When tetragonal Zr2FePdSb2 (I-42d) is calculated with r2SCAN+SOC (remark: The undoped crystal's own electrons and holes change the coefficient by 10 μV/K or more up to 10¹⁸ per cm³ at 600 K and up to 10¹⁹ at 900 K, and the second set's often at heavier doping and lower temperature too. Those values, of which some even have their sign reversed, hang on the gap, and on giving electrons and holes the same relaxation time. HSE06 gives these bands a gap of 1.12 eV), the undoped conductivity over relaxation time (600 K) is 0.0034 ×10¹⁸ per Ω m s and the undoped conductivity over relaxation time (900 K) is 0.096 ×10¹⁸ per Ω m s.
We ran r2SCAN+SOC on monoclinic Cu2ZrTeSeS (C2/m) (remark: The undoped crystal's own electrons and holes change the coefficient by 10 μV/K or more up to 10¹⁹ per cm³ at 600 K and up to 10¹⁹ at 900 K, and the second set's often at heavier doping and lower temperature too. Those values hang on the gap, and on giving electrons and holes the same relaxation time. r2SCAN usually makes a gap too narrow. HSE06 gives these bands a gap of 0.70 eV) and found that its undoped conductivity over relaxation time (best conducting, 300 K) is 0.019 ×10¹⁸ per Ω m s, its undoped conductivity over relaxation time (best conducting, 600 K) is 0.83 ×10¹⁸ per Ω m s, its undoped conductivity over relaxation time (best conducting, 900 K) is 3.5 ×10¹⁸ per Ω m s, its undoped conductivity over relaxation time (second, 300 K) is 0.0043 ×10¹⁸ per Ω m s, its undoped conductivity over relaxation time (second, 600 K) is 0.19 ×10¹⁸ per Ω m s and its undoped conductivity over relaxation time (second, 900 K) is 0.81 ×10¹⁸ per Ω m s.
We ran HSE06+SOC on hexagonal NaSnP (P6_3mc) and found that its undoped conductivity over relaxation time (600 K) is 0.00070 ×10¹⁸ per Ω m s and its undoped conductivity over relaxation time (900 K) is 0.034 ×10¹⁸ per Ω m s.
We ran r2SCAN+SOC on orthorhombic YMgInS4 (Imma) (remark: The undoped crystal's own electrons and holes change the coefficient by 10 μV/K or more up to 10¹⁸ per cm³ at 900 K, and the second set's often at heavier doping and lower temperature too. Those values hang on the gap, and on giving electrons and holes the same relaxation time. r2SCAN usually makes a gap too narrow. HSE06 gives these bands a gap of 1.69 eV) and found that its undoped conductivity over relaxation time (a, 600 K) is 6.1e-05 ×10¹⁸ per Ω m s, its undoped conductivity over relaxation time (a, 900 K) is 0.0056 ×10¹⁸ per Ω m s, its undoped conductivity over relaxation time (b, 600 K) is 5.4e-05 ×10¹⁸ per Ω m s, its undoped conductivity over relaxation time (b, 900 K) is 0.0048 ×10¹⁸ per Ω m s, its undoped conductivity over relaxation time (c, 600 K) is 5.7e-05 ×10¹⁸ per Ω m s and its undoped conductivity over relaxation time (c, 900 K) is 0.0051 ×10¹⁸ per Ω m s.
We ran r2SCAN+SOC on tetragonal SrSe2 (I4/mcm) (remark: The undoped crystal's own electrons and holes change the coefficient by 10 μV/K or more up to 10¹⁸ per cm³ at 900 K, and the second set's often at heavier doping and lower temperature too. Those values hang on the gap, and on giving electrons and holes the same relaxation time. r2SCAN usually makes a gap too narrow. HSE06 gives these bands a gap of 1.47 eV) and found that its undoped conductivity over relaxation time (a, 600 K) is 0.0013 ×10¹⁸ per Ω m s, its undoped conductivity over relaxation time (a, 900 K) is 0.054 ×10¹⁸ per Ω m s, its undoped conductivity over relaxation time (c, 600 K) is 0.00020 ×10¹⁸ per Ω m s and its undoped conductivity over relaxation time (c, 900 K) is 0.0073 ×10¹⁸ per Ω m s.
When orthorhombic BaYAuTeSe2 (Cmcm) is calculated with r2SCAN+SOC (remark: The undoped crystal's own electrons and holes change the coefficient by 10 μV/K or more up to 10¹⁸ per cm³ at 900 K, and the second set's often at heavier doping and lower temperature too. Those values hang on the gap, and on giving electrons and holes the same relaxation time. r2SCAN usually makes a gap too narrow. HSE06 gives these bands a gap of 1.43 eV), the undoped conductivity over relaxation time (a, 600 K) is 0.00033 ×10¹⁸ per Ω m s, the undoped conductivity over relaxation time (a, 900 K) is 0.020 ×10¹⁸ per Ω m s, the undoped conductivity over relaxation time (b, 600 K) is 3e-05 ×10¹⁸ per Ω m s, the undoped conductivity over relaxation time (b, 900 K) is 0.0018 ×10¹⁸ per Ω m s, the undoped conductivity over relaxation time (c, 600 K) is 0.00014 ×10¹⁸ per Ω m s and the undoped conductivity over relaxation time (c, 900 K) is 0.0082 ×10¹⁸ per Ω m s.
When orthorhombic NaCuZrS3 (Cmcm) is calculated with r2SCAN+SOC (remark: The undoped crystal's own electrons and holes change the coefficient by 10 μV/K or more up to 10¹⁸ per cm³ at 600 K and up to 10¹⁹ at 900 K, and the second set's often at heavier doping and lower temperature too. Those values hang on the gap, and on giving electrons and holes the same relaxation time. r2SCAN usually makes a gap too narrow. HSE06 gives these bands a gap of 1.40 eV), the undoped conductivity over relaxation time (a, 600 K) is 0.015 ×10¹⁸ per Ω m s, the undoped conductivity over relaxation time (a, 900 K) is 0.32 ×10¹⁸ per Ω m s, the undoped conductivity over relaxation time (b, 600 K) is 0.00034 ×10¹⁸ per Ω m s, the undoped conductivity over relaxation time (b, 900 K) is 0.0053 ×10¹⁸ per Ω m s, the undoped conductivity over relaxation time (c, 600 K) is 0.0026 ×10¹⁸ per Ω m s and the undoped conductivity over relaxation time (c, 900 K) is 0.059 ×10¹⁸ per Ω m s.
We ran r2SCAN+SOC on monoclinic SrAgScTe3 (P2_1/m) (remark: The undoped crystal's own electrons and holes change the coefficient by 10 μV/K or more up to 10¹⁸ per cm³ at 600 K and up to 10¹⁹ at 900 K, and the second set's often at heavier doping and lower temperature too. Those values hang on the gap, and on giving electrons and holes the same relaxation time. r2SCAN usually makes a gap too narrow. HSE06 gives these bands a gap of 0.81 eV) and found that its undoped conductivity over relaxation time (best conducting, 300 K) is 0.00039 ×10¹⁸ per Ω m s, its undoped conductivity over relaxation time (best conducting, 600 K) is 0.080 ×10¹⁸ per Ω m s, its undoped conductivity over relaxation time (best conducting, 900 K) is 0.59 ×10¹⁸ per Ω m s, its undoped conductivity over relaxation time (second, 300 K) is 0.00023 ×10¹⁸ per Ω m s, its undoped conductivity over relaxation time (second, 600 K) is 0.050 ×10¹⁸ per Ω m s and its undoped conductivity over relaxation time (second, 900 K) is 0.38 ×10¹⁸ per Ω m s.